Calculated properties

Within PET-OMat-S (machine-learned potential), Au1 Ca2 Ni3 (space group R-3m) is found to have a V/N of 17 Å³ per atom. Al5 As2 P2 Sb1 (space group R3m) was studied in PET-MAD-S 1.6 (machine-learned potential), where its V/N equals 23 Å³ per atom. Within DFT-r2SCAN, Mg4 O5 Sr1 (space group P2_1/m) is found to have a V/N of 12 Å³ per atom. ordered Cd0.375Zn0.625O (space group P3m1) was studied in SOGGA, where its V/N equals 13 Å³ per atom. I1 La2 Na1 Sb2 Se1 Te1 (space group P4/nmm) was studied in r²SCAN+rVV10, where its V/N equals 30 Å³ per atom. Within DFT-PBEsol, Al1 B8 In1 P6 Sb4 (space group Pm) (ε_[010] = -1%, uniaxial) is found to have a V/N of 16 Å³ per atom. Within HISS, Ba2 Cd1 Ga2 O6 (space group C2/m) is found to have a V/N of 16 Å³ per atom. Within DFT-r2SCAN, Mg1 N1 Zr3 (space group P3m1) is found to have a V/N of 19 Å³ per atom. Ce1 Mn1 O6 Pu1 (space group P4_2nm) was studied in r²SCAN+U, where its V/N equals 14 Å³ per atom. HfZrC2 (space group P4/mmm) was studied in DFT-PBEsol, where its V/N equals 12 Å³ per atom. Within DFT-r2SCAN, Al11 In1 O17 (space group P6_3/mmc) (biaxial ε∥ = +1%, (10-10) plane) is found to have a V/N of 11 Å³ per atom. Y2Ru2Zn (space group Immm) was studied in DFT-PBEsol, where its V/N equals 19 Å³ per atom.